{"compound": "SnBePAs", "space_group": "Cc, monoclinic", "method": "DFT-PBEsol", "elastic Debye temperature θ_D [K]": 379.9, "m_h* (harmonic average over directions) [m0]": 0.192}
{"compound": "Ni", "space_group": "Fm-3m", "method": "DFT-PBEsol", "elastic Debye temperature θ_D [K]": 511.3, "lab value": "Debye temperature = 450 K (calorimetric, low-temperature limit)"}